Simulation summary

SrLaMgTaO6 (space group Pc), lanthanum vacancy, at the defect's most favorable μ limit
functional: r2SCAN with HSE06 band edges
defect formation energy at mid-gap: 0.18 eV

PtGe2/AlGaAs2(110) Schottky junction
functional: r2SCAN with HSE06 band edges
remark: this method failed a lab check: a barrier's change between two contacts on one III–V crystal; this method failed a lab check: a barrier's change between two nitrides or other such compounds on Si or Ge
electron Schottky barrier: 1.27 eV
hole Schottky barrier: 0.47 eV

LaY2Ag6 (space group P6/mmm)
functional: DFT (r2SCAN)
spectral reflectance R(λ) at 450 nm: 48 %
spectral reflectance R(λ) at 550 nm: 64 %
spectral reflectance R(λ) at 633 nm: 72 %
spectral reflectance R(λ) at 650 nm: 74 %

Pt6Cu5P (space group C2/m)
functional: DFT (r2SCAN)
occupation n_5d per Pt atom: 9.1
occupied Pt 5d band center relative to the Fermi level: -3.45 eV
occupation n_3d per Cu atom: 9.7
occupied Cu 3d band center relative to the Fermi level: -2.44 eV
occupation n_3p per P atom: 3.4
occupied P 3p band center relative to the Fermi level: -6.25 eV

Ag2HgSnSe4 (space group Pmn21), Sn on Hg's site, in the growth that favours it most
functional: r2SCAN+rVV10 with HSE06 band edges
remark: further charges may be stable
defect formation energy at mid-gap: 0.55 eV

V (space group Im-3m), +1% biaxial strain in the (111) plane
functional: AM05
density of states N(E) averaged over approximately EF ± 0.2 eV: 1.732 states/eV per atom
mean Fermi speed: 4.064 10⁵ m/s
E_strained − E_unstrained: -0.366 meV atom⁻¹
average in-plane stress (tensile positive): 0.254 GPa

ordered W0.25Mo0.75Se1.5Te0.5 (space group Pm), neutral selenium vacancy (site 4 of 6), 24-atom simulation cell, with respect to the elemental phases
functional: hybrid DFT (HSE06)
remark: doubtful: it includes the strain energy of another functional's geometry
E_f: 3.38 eV

Hg3SbBr3 (space group Pm)
functional: r2SCAN+rVV10
Hg–Br nearest-neighbor distance: 2.59 Å
Hg–Sb nearest-neighbor distance: 2.64 Å

CaPdCuGa (space group R3m)
functional: DFT (r2SCAN)
N(EF): 0.45 per eV per atom

In2Ti5N3 (space group R-3m)
functional: DFT (r2SCAN)
cell volume per atom: 13.3 Å³ per atom

FrK4F5 (space group C2/m)
functional: DFT (r2SCAN)
distance to the convex hull: 29 meV atom⁻¹
mass per unit volume: 3.78 g/cm^3
energy of formation including the spin-orbit interaction: -2.868 eV per atom

Sc4Pt2Zn3 (space group P-3m1)
functional: DFT (r2SCAN)
shear modulus: 35.7 GPa
E-modulus: 95.6 GPa
Poisson coefficient: 0.34
mass per unit volume: 7.83 g/cm^3
hydrostatic bulk modulus: 98.8 GPa
elastic anisotropy index Aᵁ: 0.51